Simulation summary

karrooite (magnesium dititanate), fluorine replacing oxygen (F(O)), 4c site at fractional coordinates (0, 0.78, 0.25), growth optimized for forming this defect by r²SCAN with HSE06 band edges (remark: further charges may be stable) → defect formation energy E^f for a mid-gap Fermi level -1.12 eV
Sc5CoIn4 (P4/mmm) by r2SCAN → μ_Co -1.58 Bohr magnetons